{"formula": "Al8Ir", "sg": "No. 139", "case": "-0.75% isotropic strain within the (110) plane", "xc": "TASK", "electronic density of states near the Fermi level (within about 0.2 eV) [states/eV per atom]": 0.380}
{"formula": "AlCu6Zr", "sg": "No. 123", "xc": "HSE06", "electronic density of states near the Fermi level (within about 0.2 eV) [states/eV per atom]": 0.379}
{"formula": "Ru2VZn", "sg": "No. 123", "xc": "r²SCAN+SOC", "electronic density of states near the Fermi level (within about 0.2 eV) [states/eV per atom]": 0.647, "mean carrier speed at the Fermi energy [10⁵ m/s]": 3.608}
{"formula": "CuLa2Pt", "sg": "No. 38", "case": "-3.6% isotropic strain within the (100) plane", "xc": "PBEsol", "electronic density of states near the Fermi level (within about 0.2 eV) [states/eV per atom]": 0.908, "mean carrier speed at the Fermi energy [10⁵ m/s]": 3.772, "ΔE vs. the undeformed cell [meV per atom]": 15.77, "average in-plane normal stress (+ tensile, − compressive) [GPa]": -2.992}
{"formula": "MnRbSe2", "sg": "No. 119", "case": "(100) slab, 7.9-Å-thick slab", "xc": "PBEsol", "electronic density of states near the Fermi level (within about 0.2 eV) [states/eV per atom]": 0.469, "spin polarization near the Fermi level [%]": 92.06, "maximum site-projected spin moment [μB]": 3.762}
{"formula": "CuHfRh2", "sg": "No. 123", "xc": "WC", "electronic density of states near the Fermi level (within about 0.2 eV) [states/eV per atom]": 0.888, "mean carrier speed at the Fermi energy [10⁵ m/s]": 2.898}
{"formula": "ordered BaZn2Al0.5Ga0.5Ge", "sg": "No. 38", "case": "cell parameters taken from Ba2Zn4AlGaSn2", "xc": "PBEsol", "electronic density of states near the Fermi level (within about 0.2 eV) [states/eV per atom]": 0.378}
{"formula": "Al4Pt2TiW", "sg": "No. 25", "case": "under biaxial strain of -3% in the (001) plane, other dimensions fixed", "xc": "r2SCAN", "electronic density of states near the Fermi level (within about 0.2 eV) [states/eV per atom]": 0.442, "ΔE vs. the undeformed cell [meV per atom]": 37.58, "average in-plane normal stress (+ tensile, − compressive) [GPa]": -14.18}
{"formula": "AuNi", "sg": "No. 221", "xc": "BEEF-vdW", "electronic density of states near the Fermi level (within about 0.2 eV) [states/eV per atom]": 1.589, "mean carrier speed at the Fermi energy [10⁵ m/s]": 2.067}
{"formula": "TaCoGe", "sg": "P4/nmm", "case": "+0.75% uniaxial strain along [001]", "xc": "HISS", "electronic density of states near the Fermi level (within about 0.2 eV) [states/eV per atom]": 0.254, "ΔE vs. the undeformed cell [meV per atom]": 0.884, "σ (uniaxial, tension positive) [GPa]": 2.673}
{"formula": "Ta2VWC3", "sg": "Cm", "xc": "LAK", "electronic density of states near the Fermi level (within about 0.2 eV) [states/eV per atom]": 0.333}
{"formula": "ordered SrPt2Ga1.5Al0.5", "sg": "No. 115", "case": "+2% [001] uniaxial strain, lateral dimensions fixed", "xc": "PBEsol", "electronic density of states near the Fermi level (within about 0.2 eV) [states/eV per atom]": 0.467, "ΔE vs. the undeformed cell [meV per atom]": 3.340, "σ (uniaxial, tension positive) [GPa]": 2.906}
{"formula": "AlCo5MoPt", "sg": "No. 38", "xc": "LDA", "electronic density of states near the Fermi level (within about 0.2 eV) [states/eV per atom]": 1.260, "spin polarization near the Fermi level [%]": -5.44, "maximum site-projected spin moment [μB]": 0.612}
{"formula": "Zr2CS MAX phase", "sg": "P63/mmc", "case": "+3% biaxial strain in the (10-10) plane, other dimensions held", "xc": "HSE06", "electronic density of states near the Fermi level (within about 0.2 eV) [states/eV per atom]": 0.190}
{"formula": "AsSe3Sn", "case": "2D slab, bilayer, parallel stacking, Se above subsurface Se", "xc": "rev-vdW-DF2", "electronic density of states near the Fermi level (within about 0.2 eV) [states/eV per atom]": 0.524}
{"formula": "Rh2Ru", "sg": "No. 139", "xc": "PBEsol", "electronic density of states near the Fermi level (within about 0.2 eV) [states/eV per atom]": 0.947, "mean carrier speed at the Fermi energy [10⁵ m/s]": 5.617}